Calculated properties

Formula, Space group, Method, Result, expt.
antiperovskite La3InN, Pm-3m, r²SCAN+rVV10, density 6.76 g/cm³; energy above competing phases -75 meV/atom; cohesive energy 5.09 eV/atom; states at Fermi level 0.44 per eV per atom, "density = 6.821 g/cm³ (cubic, calculated from X-ray lattice parameter)"
Be2RuSi, "Fm-3m, #225", r2SCAN, density 5.92 g/cm³; cohesive energy 4.66 eV/atom; states at Fermi level 0.50 per eV per atom, -
Pb2PoSe, Fd-3m, r²SCAN+rVV10, density 9.00 g/cm³; energy above competing phases 19 meV/atom; cohesive energy 3.32 eV/atom, -
Mg2HgS3, "P3m1, #156", PBEsol, density 4.068 g/cm³; mean distance to the nearest neighbour 2.463 Å; lattice constant a 4.064 Å; lattice constant c 9.857 Å; mean distance from the Mg site to its 4 nearest neighbours 2.458 Å, -
BiBa2F, "Cmcm, #63", r²SCAN+rVV10, density 6.02 g/cm³; energy above competing phases 6 meV/atom; cohesive energy 4.31 eV/atom, -
NiHoB4, "I4/mmm, #139", r2SCAN, density 7.46 g/cm³; energy above competing phases -33 meV/atom; states at Fermi level 0.28 per eV per atom, -
Fe2CuS3Br, "Cm, #8", r2SCAN, density 3.94 g/cm³; energy above competing phases 81 meV/atom; cohesive energy 3.84 eV/atom, -
SnTiO3, "Pnma, #62", PBE, density 5.10 g/cm³; energy above competing phases 112 meV/atom; cohesive energy 5.80 eV/atom, -